ClBr in P21/c was studied in r2SCAN+D3(BJ), where its volume of the unit cell (8 atoms) equals 255.0 Å³ and its volume per atom equals 31.87 Å³. Within DFT-PBEsol, GdPd2Si (gadolinium palladium silicide) in Pnma, no. 62 is found to have a cell volume V (Z = 4) of 277.6 Å³. Within DFT-r2SCAN, intermetallic Mn2CuGa in P4/mmm, no. 123 is found to have a cell volume of 54.84 Å³, a number of atoms in the cell of 4 and a volume per atom of 13.71 Å³. Within DFT-PBE, Hf2ZrS6 (hafnium zirconium sulfide) in Immm, no. 71 is found to have a unit cell volume of 363.3 Å³ and a number of atoms in the cell of 18. B1 ZnO was studied in DFT-PBE, where its cell volume (Z = 4) equals 80.93 Å³. Within DFT (LDA), BeAl2Rh3 in P-3m1 is found to have a cell volume of 72.14 Å³ and a number of atoms in the cell of 6. CaCoF4 (calcium cobalt fluoride) in Cmmm, no. 65 was studied in PET-OMat-S (machine-learned potential), where its unit-cell volume equals 169.8 Å³, its number of atoms in the cell equals 12 and its volume per atom equals 14.15 Å³. S1 Sc2 Se2 in C2/m, no. 12 was studied in PET-MAD-S 1.6 (machine-learned potential), where its conventional cell volume (Z = 4) equals 463.1 Å³. VFeCoGe in F-43m was studied in r2SCAN-L, where its unit cell volume (16 atoms) equals 188.3 Å³ and its volume per atom equals 11.77 Å³. Cd6S5Se in P3m1 was studied in PET-MAD-S 1.6 (machine-learned potential), where its volume of the conventional unit cell equals 310.7 Å³ and its number of atoms in the cell equals 12. Within DFT-r2SCAN, C2 N2 Nb3 W1 in Pmm2, no. 25 is found to have a unit cell volume of 87.05 Å³, a number of formula units Z of 1 and a volume per atom of 10.88 Å³. Within DFT-PBEsol, C40 NbSi2 in P6222, no. 180 is found to have a volume of the conventional unit cell (9 atoms) of 129.5 Å³ and a volume per atom of 14.38 Å³. Within DFT-PBE, intermetallic Al4NiAg3 in R-3m, no. 166 is found to have a unit-cell volume (hexagonal axes) of 377.4 Å³ and a number of formula units Z of 3. Within r2SCAN+rVV10, Br1 Sb1 Te1 in P3m1, no. 156 is found to have a unit-cell volume of 99.42 Å³ and a number of atoms in the cell of 3. Lu2MoO6 in I-42m was studied in DFT-r2SCAN, where its unit cell volume (18 atoms) equals 242.5 Å³. C1 Si1 in P-6m2, no. 187 was studied in PET-OMAD-S (machine-learned potential), where its unit-cell volume equals 43.44 Å³ and its number of formula units Z equals 2.